Simulation summary

formula  symmetry  functional  result
CuPt-type PdAg  -  PBEsol+DMFT  electronic heat capacity coefficient γ 1.230 mJ/(mol K²)
LaCoIn2Te  P4/mmm, no. 123  r2SCAN+rVV10  energy above hull 148 meV/atom; cohesive energy 4.05 eV/atom; states at Fermi level 0.19 per eV per atom; unenhanced Sommerfeld coefficient 2.30 mJ/(mol K²); density 7.32 g/cm³; formation energy with spin-orbit coupling -0.647 eV/atom